Within r2SCAN + spin-orbit coupling, conduction-band electrons in Ca2MgAsP (No. 36) is found to have a Seebeck coefficient (1e+18 cm⁻³ doping, 900 K) of -588 μV K⁻¹, a Seebeck coefficient (1e+19 cm⁻³ doping, 900 K) of -392 μV K⁻¹, a Seebeck coefficient (1e+20 cm⁻³ doping, 900 K) of -211 μV K⁻¹ and a Seebeck coefficient (1e+21 cm⁻³ doping, 900 K) of -99 μV K⁻¹.
alpha-beryllium sulfate was studied in DFT-r2SCAN, where its magnetic moment equals 0.0 Bohr magnetons per atom.
La2MgCu (No. 123) was studied in DFT-r2SCAN (remark: metallic, and in good metals electrons carry most of the heat), where its ratio of bulk modulus to shear modulus equals 2.54, its P-wave velocity VP equals 3.40 km/s, its transverse elastic wave velocity vt equals 1.73 km/s, its average sound velocity equals 1.94 km/s, its θ_Debye equals 191 K and its κ_min equals 0.42 W/mK.
Within OFR2, Pt (Fm-3m) is found to have a site-resolved spin magnetic moment of Pt of 0.00 Bohr magnetons.
Within DFT-r2SCAN, Mo4Rh3Ir2 (No. 12) is found to have a molybdenum 4d occupation number per atom of 5.1, a centroid of the occupied Mo 4d PDOS (EF = 0) of -2.97 eV, a rhodium 4d occupation number per atom of 8.2, a centroid of the occupied Rh 4d PDOS (EF = 0) of -3.21 eV, an iridium 5d occupation number per atom of 7.8 and a centroid of the occupied Ir 5d PDOS (EF = 0) of -3.61 eV.
Within DFT-r2SCAN, Ba2BiSbO6 (No. 12) is found to have a vibrational frequency with the highest IR intensity of 504 cm^-1, an infrared intensity IIR of the strongest IR-active phonon of 1616 km/mol, a sum of IR intensities of 10735 km/mol and a highest polar LO phonon frequency of 650 cm^-1.
Within r2SCAN+rVV10, Ag2SnTe2Se (Cmc21) is found to have a cell volume per atom of 31 Å3/atom.
Within r2SCAN+rVV10, HgMnTe2 (No. 160) is found to have a saturation magnetisation μ_0M_s of 0.35 T and a spin polarization ratio at the Fermi level of 69 %.
Within vdW-DF, Cs2PdF6 (Fm-3m) is found to have a calculated Eg (direct) of 2.120 eV.
Within DFT-r2SCAN, TiPt6Ga (No. 123) is found to have a density of states at the Fermi level with spin-orbit coupling of 0.47 per eV per atom.
Within DFT-r2SCAN, LaPdZn3 (No. 194) is found to have a colour parameter L* of 81, an a* (CIELAB colour) of 0.00, a b* value of 4 and a CIELAB chroma of 4.
Within DFT-r2SCAN, SrIn2Ag3 (No. 191) is found to have a calculated band gap of 0.0 eV.
Within DFT-r2SCAN, CoGe4 (No. 139) (remark: metallic, and in good metals electrons carry most of the heat) is found to have a ratio of bulk modulus to shear modulus of 1.66, a P-wave velocity VP of 5.09 km/s, a transverse elastic wave velocity vt of 2.94 km/s, an average sound velocity of 3.27 km/s, a θ_Debye of 382 K and a κ_min of 0.94 W/mK.
Within DFT-r2SCAN, ordered Zr0.5Ti0.5N (No. 166) is found to have a cell volume per atom of 11 Å3/atom.
Within DFT-r2SCAN, Sc3Co7B2 (No. 166) is found to have a cell volume per atom of 12 Å3/atom.
LaErS3 (No. 62) was studied in DFT-r2SCAN, where its energy separation between the two highest valence bands equals 0.00 eV.
an InGaAs2 (001) [P-4m2] [zincblende (100)]/SnO (001) [P4/nmm] stack was studied in r2SCAN+rVV10, where its W_sep equals 0.235 J/m2, its shortest nearest-neighbor distance across the interface equals 2.95 Å and its dipole-induced potential shift at the interface equals 0.664 eV.
Fe13Zr2O20 (I-4) (element: Fe) was studied in PBEsol+U+V (U and V by linear response), where its largest atomic magnetic moment from PBEsol+U+V equals 3.87 Bohr magnetons.
Within DD-RSH-CAM, a Se vacancy defect in ordered Mg0.5Hg0.5Se (No. 156) (Wyckoff position 1a (0, 0, 0.63)) is found to have a transition level (0/+2) above Ev of 1.19 eV and a transition level (0/+2) below Ec of 0.43 eV.
Li2Tl2NpSe4 (C2/m) was studied in r2SCAN+rVV10, where its energy above the convex hull equals 20 meV atom⁻¹, its energy of cohesion equals 3.80 eV/atom, its mass density equals 7.05 g/cm3 and its heat of formation with spin-orbit effects included equals -1.115 eV/atom.
A two-dimensional crystal of Hf2SnSSe5 (No. 8) (2L) was studied in rVV10, where its energy of cleavage equals 0.4 J/m2.
double perovskite Sr2InReO6 was studied in DFT-r2SCAN, where its average phonon frequency equals 293 cm^-1, its Debye temperature from the mean phonon frequency equals 562 K, its widest gap in the phonon density of states equals 66 cm^-1, its zero-point energy (ZPE) equals 54.5 meV atom⁻¹ and its cV(298 K) equals 0.359 J/g·K.
FrCrTe2 (No. 166) was studied in DFT-r2SCAN, where its bulk modulus K equals 34 GPa.
Within Meep, on r2SCAN with the gap of HSE06, Sr5Ca4MgTe10 (No. 166) (remark: a lower bound) is found to have a wire-grid polarizer extinction ratio at 248 nm of 66.1 dB.